| compound | space group | theory | remark | result |
|---|---|---|---|---|
| tetragonal InNa2PS4 | I-42m | DFT (LDA) | - | conventional cell volume 364.4 Å³; number of formula units Z 2; volume per atom 22.77 Å³ |
| SrMnO3 | C2221 | DFT-PBEsol | not the ground state | conventional cell volume (40 atoms) 462.4 Å³ |
| monoclinic Mg3GeO4 | Cm | rev-vdW-DF2 | - | conventional cell volume (Z = 2) 173.8 Å³ |
| orthorhombic Pt8Ca2P | Amm2 | DFT-r2SCAN | - | conventional cell volume (Z = 2) 395.8 Å³ |
| monoclinic KAsF4 | C2 | DFT-PBEsol | - | conventional cell volume (Z = 2) 208.0 Å³ |
| La2ScYO6 | P4/mmm | MACE-MPA-0 (machine-learned potential) | - | conventional cell volume (Z = 1) 148.7 Å³; volume per atom 14.87 Å³ |
| orthorhombic FeK2CsO4 | Fmm2 | r²SCAN+U | - | conventional cell volume (32 atoms) 616.6 Å³ |
| hexagonal Re6ScGe6 | P6/mmm | DFT-PBE | - | conventional cell volume (13 atoms) 211.2 Å³ |
| double perovskite CuSr2TeO6 | - | DFT-r2SCAN | - | conventional cell volume 251.4 Å³; number of formula units Z 2 |
| tetragonal AlZn2Ti5 | I4/mmm | BEEF-vdW | - | conventional cell volume 258.7 Å³; number of atoms in the cell 16 |
| CaPbZr2O6 | Amm2 | DFT-PBEsol | - | conventional cell volume 275.0 Å³; number of formula units Z 2 |
| cubic Rh3Bi3O11 | Pn-3 | DFT-r2SCAN | - | conventional cell volume (68 atoms) 809.2 Å³ |
| orthorhombic ZnMg5S6 | Cmmm | MACE-MPA-0 (machine-learned potential) | - | conventional cell volume 421.5 Å³; number of formula units Z 2 |
| α-Ti2O3 | - | DFT-HSE06 | - | conventional cell volume (hexagonal axes, 30 atoms) 315.9 Å³ |
| NaCl-type CdTe | - | MACE-MPA-0 (machine-learned potential) | - | conventional cell volume (8 atoms) 231.9 Å³ |
| NaLuO2 | R-3m | DFT-HSE06 | - | conventional cell volume (hexagonal axes) 158.7 Å³; number of atoms in the cell 12 |
| Mo | - | spline MEAM (force field) | - | conventional cell volume 31.78 Å³; number of atoms in the cell 2 |
| tetragonal Rb2SCl4IBr | I4mm | DFT-r2SCAN | - | conventional cell volume 552.5 Å³; number of formula units Z 2; volume per atom 30.70 Å³ |
| monoclinic Sc3Y4 | C2/m | DFT-r2SCAN | - | conventional cell volume (14 atoms) 417.6 Å³ |
| hexagonal VZrS4 | P-6m2 | PBE+D3(BJ) | - | conventional cell volume 114.1 Å³; number of atoms in the cell 6; volume per atom 19.01 Å³ |
| orthorhombic TaZrSi | Fmmm | optB86b-vdW | - | conventional cell volume (Z = 8) 416.6 Å³ |
| orthorhombic Mn | Cmcm | DFT-r2SCAN | - | conventional cell volume 58.72 Å³; number of atoms in the cell 4 |
| rhombohedral LiNaGeTeO6 | R3 | DFT-HSE06 | - | conventional cell volume (hexagonal axes) 354.5 Å³; number of formula units Z 3 |
| Ti2WAl3 | P2/m | HSE12s+SOC | - | conventional cell volume 93.57 Å³; number of atoms in the cell 6 |